Q: What does r²SCAN give for Mn5Rh (Cmmm)?
A: The field gradient Vzz (Rh) is -2.43 ×10²¹ V/m² and the field gradient's asymmetry (Rh) is 0.33.

Q: What does r²SCAN+U give for tetragonal Ba$_2$CoSi$_2$O$_7$ (at 600 K)?
A: The cubic forces at classical thermal displacements percent of harmonic is 21, the four phonon percent of heat carrying phonons scattering is 14 and the tunnelling percent of conductivity is 25.

Task: estimate the r²SCAN result for YCuZnGa$_2$ (I-4m2).
Answer: shear modulus 48.4 GPa, Young's modulus 124 GPa, Poisson ratio 0.28, density 6.83 g/cm³, hydrostatic bulk modulus 95.5 GPa and universal anisotropy index 0.17

Task: estimate the GGA-PBEsol result for K2NiF4-type Rb$_2$ZnF$_4$ (I4/mmm).
Answer: volume 16.6 Å³/atom

Task: estimate the r²SCAN result for W$_5$Mo$_7$ (C2/m).
Answer: elastic constant (C46) 0.0 GPa

Q: What does r²SCAN+rVV10 give for P4/mmm TiAlN2(001) [rock salt (100)] on P42/mnm GeO2(100)?
A: The shortest distance across is 1.71 Å and the interface dipole is -4.27 eV.

Task: estimate the PBEsol+DMFT result for Ta$_2$Nb$_2$Mn (Fmmm).
Answer: largest lasting moment of a d shell in the paramagnet 0.187 μB, largest instantaneous moment of a d shell 1.859 μB and mass enhancement of the quasiparticles 1.127

Q: What does r²SCAN+rVV10 shifted to the HSE06 gap give for hexagonal Na$_3$Sb?
A: The refractive index at long wavelengths is 2.75, the electronic permittivity is 7.55, the refractive index at 589 nm is 3.43, the birefringence at long wavelengths is 0.017, the birefringence at 589 nm is 0.143 and the onset of direct absorption at 1 per μm is 1.12 eV.

Task: estimate the r²SCAN shifted to the HSE06 gap + SOC result for Sr4BiI5 (C2/m).
Answer: refractive index at long wavelengths 2.12, electronic permittivity 4.49, refractive index at 589 nm 2.30, birefringence at long wavelengths 0.047, birefringence at 589 nm 0.044 and onset of direct absorption at 1 per μm 1.76 eV

Q: What does r²SCAN+rVV10 give for HfVSe$_4$ (C2/m)?
A: The quadrupole coupling size (V) is 3.39 MHz and the highest NQR line (V) is 0.663 MHz.

Q: What does r²SCAN give for Sr2Au4SnSi3 (P-4m2)?
A: The absorption of a small sphere in water (400 to 700 nm) is 21 μm²/μm³ and the absorption of a small sphere in water (700 to 1350 nm) is 6.9 μm²/μm³.

Q: What does r²SCAN with HSE06 band edges give for the point defect N$_{S}$ in La$_3$BeAlS$_7$ (P6$_3$) (site 6c at 0.08 0.22 0.55, in the growth that favours it most)?
A: The formation energy with Fermi level in mid gap is 2.14 eV.